First-principles data

Ca2Cu2Ge (C2/c)
functional: DFT (r2SCAN)
CIE 1976 lightness: 80
a* value: 0.00
CIELAB b*: 5
CIELAB chroma C*: 5

Mg2RhCu3 (R-3m)
functional: DFT (r2SCAN)
CIE 1976 lightness: 86
a* value: -2
CIELAB b*: 2
CIELAB chroma C*: 2

TaGaAl2 (I4/mmm)
functional: DFT (r2SCAN)
CIE 1976 lightness: 79
a* value: -1
CIELAB b*: 1
CIELAB chroma C*: 2

CoNiZnAl (P4mm)
functional: DFT (r2SCAN)
CIE 1976 lightness: 78
a* value: 2
CIELAB b*: 7
CIELAB chroma C*: 7